Simulation summary

crystal, space group, method, mean atomic volume [Å³ per atom]
Zr5PdBi3, P63/mcm, r2SCAN, 22.3
Ge1 Pt1 S1, P2_13, PBEsol, 16.8
Hf1 K1 O3, C2/m, r2SCAN, 14.2
Ba2 N2 O11 Ti6, C2/m, r2SCAN, 12.8